Task: estimate the DFT-r2SCAN result for Sc3Zr3MnBi2 in P-62m, No. 189.
Answer: Zr–Mn nearest-neighbor distance 2.69 Å, Sc–Mn nearest-neighbor distance 3.05 Å and Zr–Bi nearest-neighbor distance 3.08 Å

Task: estimate the r2SCAN+rVV10 result for GaAlS3 in P2_1/m, No. 11.
Answer: Ga–S nearest-neighbor distance 2.19 Å and Al–S nearest-neighbor distance 2.31 Å

Q: What does r2SCAN+rVV10 give for C19H13N5O2 in Cc?
A: The H–O nearest-neighbor distance is 1.04 Å, the C–H nearest-neighbor distance is 1.08 Å, the C–O nearest-neighbor distance is 1.22 Å, the C–N nearest-neighbor distance is 1.31 Å and the distance between nearest carbon atoms is 1.38 Å.

Task: estimate the r2SCAN+rVV10 result for K2CdHBr5 in Cmc21.
Answer: H–Br nearest-neighbor distance 1.45 Å, Cd–Br nearest-neighbor distance 2.67 Å and K–Br nearest-neighbor distance 3.19 Å